BaNd2Sc2O7 in P4_2/mnm, No. 136; r²SCAN+rVV10; unit cell volume (48 atoms): 678.7 Å³
MgLaPdAg in R3m, No. 160; PET-OMAD-S (machine-learned potential); unit cell volume (hexagonal axes, Z = 3): 269.8 Å³; volume per atom: 22.48 Å³
Ti6CuGa5 in Cmmm, No. 65; DFT (r2SCAN); unit cell volume (Z = 2): 366.2 Å³
Nb2PtAu in I4/mmm; DFT (r2SCAN); unit cell volume (8 atoms): 133.8 Å³
Ru2CuAl3 in P4/mmm, No. 123; DFT (PBEsol); unit cell volume: 78.72 Å³; number of formula units Z: 1
Sc2OsAu in Fm-3m, No. 225; DFT (r2SCAN); unit cell volume (16 atoms): 282.9 Å³
LaSn2O3I in Pmma; r²SCAN+rVV10; unit cell volume (Z = 4): 574.8 Å³
CaGa2As2O7 in R32, No. 155; DFT (r2SCAN); unit cell volume (hexagonal axes, Z = 3): 550.5 Å³
Sr4CaO5 in I4/m, No. 87; DFT (r2SCAN); unit cell volume: 330.1 Å³; number of formula units Z: 2
ZrWTi2Si4 in I-4m2; DFT (PBEsol); unit cell volume (16 atoms): 263.4 Å³
Ta6VSiC4 in P-6m2; PET-OMat-S (machine-learned potential); unit cell volume (12 atoms): 157.5 Å³
Ba2SrLa3Ca6 in I4mm, No. 107; r²SCAN+rVV10+SOC; unit cell volume (Z = 2): 1083 Å³; volume per atom: 45.12 Å³
Ba3Nb2Tc2O12 in P4/mmm, No. 123; DFT (r2SCAN); unit cell volume: 258.6 Å³; number of formula units Z: 1
CrAg2 in I4/mmm, No. 139; hybrid DFT (HSE06); unit cell volume: 106.7 Å³; number of atoms in the cell: 6
LuBiS3 in Pnma, No. 62; r²SCAN+rVV10; unit cell volume: 476.4 Å³; number of atoms in the cell: 20
L21 Rh2CuSn; AM05; unit cell volume: 229.4 Å³; number of atoms in the cell: 16